Simulation summary

Ba2CaRuO6 [Fm-3m, #225]; r2SCAN meta-GGA (remark: not the ground state); net magnetisation per formula unit: 2.0 Bohr magnetons
ZrCrGe2 [Pbam, #55]; r2SCAN meta-GGA; net magnetic moment: 0.00 μB per formula unit
Pd2Pt2Be3 [I4/mmm, #139]; r2SCAN meta-GGA; magnetic moment: 0.00 μB/formula unit
Ca3Y2O6 [C2, #5]; r2SCAN meta-GGA; magnetic moment: 0.00 μB/formula unit
La7CoN2 [P-3m1]; r2SCAN meta-GGA (remark: the magnetic order is undecided); net magnetisation per formula unit: 0.00 Bohr magnetons
Tl2FeGeTe4 [I-42m, #121]; DFT (PBE); magnetic moment: 0.00 μB/formula unit
Ba4Fe6WO16 [C2, #5]; r2SCAN meta-GGA; net magnetic moment: 0.00 μB per formula unit
Ta5Si11 [C222, #21]; r2SCAN meta-GGA; total magnetic moment: 0.00 μB/formula unit
Ba2LaRuS6 [Fm-3m, #225]; SOGGA (remark: not the ground state); magnetic moment per formula unit: 0.00 μB
calcium metaborate [P2_1, #4]; r2SCAN meta-GGA; net magnetic moment: 0.00 μB/formula unit
BaOs2P2 [I4/mmm, #139]; r2SCAN meta-GGA; total spin moment per formula unit: 0.00 μB
SrBi4ZnO12 [P21/m]; r2SCAN+rVV10; magnetic moment: 0.00 μB/formula unit
HgPdSe2 [P42/mmc]; r2SCAN+rVV10; net magnetic moment: 0.00 μB per formula unit
MnCoPdPt [Pmm2, #25]; DFT (PBE) (remark: not the ground state); magnetic moment: 6.37 μB/formula unit
Mn5Fe [Cmmm, #65]; DFT (PBEsol) (remark: doubtful); net magnetic moment: 0.26 μB/formula unit
Ca2Y3Sn4 [P2_1/c, #14]; r2SCAN meta-GGA; magnetic moment: 0.94 μB per formula unit